Simulation summary

Compound & Symmetry & Theory & Average volume per atom [Å³ per atom] \\
\hline
Pt5AlGa & P4/mmm & DFT (LDA) & 15.1 \\
F$_6$FeSc & Fm$\bar{3}$m, no. 225 & r²SCAN+U & 15.4 \\
Al$_2$BiS$_4$ & P4/nnc, no. 126 & r²SCAN+rVV10 & 23.9 \\
C$_2$NTi$_3$ & I4/mmm, no. 139 & DFT-r2SCAN & 9.9 \\